Calculations on orthorhombic NiCu2Au5 [Pbam, No. 55] with DFT-r2SCAN yield a density of 16.00 g/cm³, an energy above the convex hull of competing phases of 38 meV per atom, a cohesive energy (E_coh) of 3.69 eV per atom and a total DOS at the Fermi energy of 0.36 per eV per atom.
Calculations on C7H6HgI2N2 [P21/c] with r2SCAN+rVV10 yield a 5d-projected electron count per Hg site in the occupied bands of 9.9, a barycentre of the filled part of the Hg 5d band referenced to the valence band edge Ev of -6.12 eV, a 2p-projected electron count per C site in the occupied bands of 2.8, a barycentre of the filled part of the C 2p band referenced to the valence band edge Ev of -4.81 eV, a 2p-projected electron count per N site in the occupied bands of 3.7 and a barycentre of the filled part of the N 2p band referenced to the valence band edge Ev of -5.62 eV.
With DFT-r2SCAN, we obtain for La2RhTl8 [P4/mmm] a ⟨V_Bader⟩(La) of 23.9 Å^3, a ⟨V_Bader⟩(Rh) of 20.5 Å^3 and a ⟨V_Bader⟩(Tl) of 28.6 Å^3.
Calculations on interstitial O diffusion in monoclinic Ti6C5O [C2/m, No. 12] (path: the easiest) with r2SCAN on a learned potential's paths yield an activation energy for migration of 0.63 eV.
Calculations on Rb2Ag2F7 [P-1] with DFT-r2SCAN yield a hole eff. mass (8° from [01−1]) of 32 m0.
Calculations on YInO3 [P63cm] with DFT-r2SCAN yield an elastic tensor component C11 of 230 GPa, an elastic tensor component C12 of 121 GPa, an elastic tensor component C13 of 114 GPa, an elastic tensor component C33 of 270 GPa and an elastic tensor component C44 of 71.6 GPa.
With r2SCAN with HSE06 band edges, we obtain for the Sb_Sn defect in tetragonal Ag2BeSnS4 [I-4, No. 82] (in the growth environment that most promotes this defect) a formation energy at the VBM for charge state +1 of -0.20 eV, a formation energy at the VBM for charge state 0 of 0.99 eV and a formation energy at the VBM for charge state -1 of 2.61 eV.
With r2SCAN+U, we obtain for orthorhombic Y3MnO6 [Cmc21, No. 36] an average on-site force constant of Y of 239 N/m, an average on-site force constant of Mn of 261 N/m and an average on-site force constant of O of 171 N/m.
With HSE06 + spin-orbit coupling, we obtain for holes in Hg2As3Br [C2/c] a max. power factor/τ (T = 300 K) of 16 ×10¹⁰ W/(m K² s), a max. power factor/τ (T = 600 K) of 38 ×10¹⁰ W/(m K² s) and a max. power factor/τ (T = 900 K) of 53 ×10¹⁰ W/(m K² s).
With r2SCAN+rVV10, we obtain for monoclinic ZrSe2S [P21/m, No. 11] (evaluated at temperature T = 600 K) a 100 × F_cubic/F_harmonic at classical thermal displacements of 25, a percent of heat-carrying phonon scattering due to four-phonon processes of 32 and a percentage of lattice thermal conductivity from wave-like tunnelling of 14.
Calculations on C7H8ClN3O4 [Cc] with r2SCAN+rVV10 yield a main component Vzz of the EFG tensor at Cl of 36.1 ×10²¹ V/m², a Cl-site field-gradient asymmetry parameter of 0.02, a magnitude of the Cl quadrupole coupling constant of 71.3 MHz and a highest NQR transition frequency for Cl of 35.7 MHz.
Calculations on monoclinic AlSb [Cm, No. 8] with DFT-HSE06 yield a calculated band gap of 0.94 eV. Measurements on AlSb (zincblende, F-43m) find a band gap of 1.58 eV (300 K).
Calculations on monoclinic Co3Sn(PO4)4 [Pm, No. 6] with r2SCAN+U yield a distance to the convex hull of 49 meV per atom, a density of 4.07 g/cm³ and an E_form (SOC) of -2.031 eV per atom.
Calculations on monoclinic CrRe2O8 [C2/m, No. 12] with r2SCAN+U+rVV10 yield a first-neighbor distance r(Re–O) of 1.73 Å and a first-neighbor distance r(Cr–O) of 1.99 Å.
With r2SCAN+rVV10, we obtain for orthorhombic RbLuCuSe3 [Cmcm, No. 63] a CIE 1976 lightness of 42, a colour parameter a* of 2, a b* of -5 and a C* of 5.
With DFT-r2SCAN, we obtain for the 193Ir Mössbauer spectrum of Zr2TcIr [Fm-3m] a chemical isomer shift of Ir relative to iridium metal of 1.44 mm/s and an Ir quadrupole splitting of 0.00 mm/s.
Calculations on tetragonal Li6WN4 [P42/nmc, No. 137] with r2SCAN shifted to the HSE06 gap yield a refractive index at 589 nm (E ⊥ c) of 2.31 and a refractive index n in the crystallographic c direction at λ = 589 nm of 2.16.
With DFT-r2SCAN, we obtain for monoclinic Ba3WO6 [P21/c, No. 14] a mean atomic volume of 17.0 Å³/atom.
With r2SCAN+SOC, we obtain for Hf2CN [Pmmn] an E_f of -1.59 eV per atom.
With r2SCAN+U, we obtain for rhombohedral UGeCl6 [R-3, No. 148] a calculated minimum direct energy gap of 1.38 eV and a calculated energy gap including spin-orbit interaction of 0.97 eV.
Calculations on orthorhombic BaCu2O3 [Cmmm, No. 65] with DFT-r2SCAN yield an average linear thermal expansion coefficient at 300 K of 11.5 10⁻⁶/K, a coefficient of thermal expansion at 300 K in the full quasiharmonic approximation of 12.3 10⁻⁶/K, a Gruneisen constant at 300 K of 1.23, a (∂P/∂T)_V at 300 K of 2.9 MPa/K, a zero-point volume expansion of 0.69 % of volume and an equilibrium volume at 300 K of 15.13 Å³/atom.
With DFT-r2SCAN, we obtain for monoclinic Zr2Ni7 (010) [C2/m, No. 12] (top layer 2 Ni, then 2 Ni and 2 Ni) a work function φ of 4.79 eV.
With DFT-r2SCAN, we obtain for trigonal RaBiPtO6 [P312, No. 149] a modulus of the Pt atomic spin moment with SO coupling of 0.28 μ_B.
With r2SCAN+D3(BJ)-ATM, we obtain for K4Cu4SeS3 [Imm2] a calculated band gap of 0.67 eV.
With DFT-r2SCAN, we obtain for the Gd_Si defect in a-Si0.4N0.4O0.2 (site-averaged, EF at VBM, referenced to hcp Gd and elemental Si) (remark: the same calculation in HSE06 failed its lab check in oxides; a learned potential made the glass) a formation energy in charge state 0 of 1.10 eV and a formation energy in charge state -1 of 1.36 eV.
Calculations on LaSH [P-6m2] with GW (G₀W₀@HSE06) yield a calculated smallest direct gap of 3.974 eV.
With DFT-r2SCAN, we obtain for Sr2AuZn4Si3 [P-4m2] a density of states at the Fermi level of 0.27 per eV per atom.
Calculations on Na4Mn3CrSe8 [R-3m] with DFT-r2SCAN yield a plasma energy ħω_p of 1.89 eV, an rms band velocity at the Fermi level of 3.04 ×10⁵ m/s, a ρ0 × λ of 44.1 ×10⁻¹⁶ Ω m², a minimum unscreened plasma frequency of 1.45 eV, an ωp,max of 2.08 eV and a ρ0λ along the best axis of 38.2 ×10⁻¹⁶ Ω m².
Calculations on cubic Rb4NaCr3Br12 [Im-3m, No. 229] with r2SCAN+U+rVV10 yield an E_f of -1.48 eV per atom.
Calculations on rhombohedral Na4Ce3YS8 [R-3m, No. 166] with DFT-r2SCAN yield a me* in the ab plane of 1.6 m0 and an electron effective mass me* along the c direction of 1.4 m0.
With r2SCAN with HSE06 band edges, we obtain for Li on Be's site in CdBeS2 [I-42d] a (0/-) acceptor level above the valence band of 0.58 eV and a (0/-) acceptor level below the conduction band of 2.94 eV.
Calculations on Li2AgBi [F-43m] with DFT-r2SCAN (remark: metallic, and in good metals electrons carry most of the heat) yield a bulk/shear modulus ratio of 2.50, a longitudinal wave velocity of 3.11 km s⁻¹, a transverse speed of sound of 1.59 km s⁻¹, a Debye sound velocity vD of 1.78 km s⁻¹, a ΘD of 196 K and a minimum phonon thermal conductivity of 0.48 W/m·K.